| Formula | Symmetry | Theory | Result |
|---|---|---|---|
| AuInAl | F-43m | r2SCAN | unit-cell volume (12 atoms) 249.8 Å³ |
| Pb2ZrTiN4 | P4mm | r2SCAN+rVV10 | unit-cell volume 122.3 Å³; number of formula units Z 1 |
| InAlSb2 | P3m1 | PET-OMat-S+D3(BJ) (machine-learned potential) | unit-cell volume 383.8 Å³; number of formula units Z 3 |
| α-PbO2-type GeO2 | Pbcn | HSE06 | unit-cell volume (12 atoms) 109.0 Å³ |
| Ga4PAsSb2 | I-42m | r2SCAN | unit-cell volume (32 atoms) 799.1 Å³; volume per atom 24.97 Å³ |
| In3AlS6 | Cm | rVV10 | unit-cell volume (20 atoms) 465.8 Å³; volume per atom 23.29 Å³ |
| V5Mg | Cmmm | PBEsol | unit-cell volume (Z = 2) 167.2 Å³ |
| Th5AsS4 | Immm | r2SCAN | unit-cell volume (Z = 2) 483.8 Å³; volume per atom 24.19 Å³ |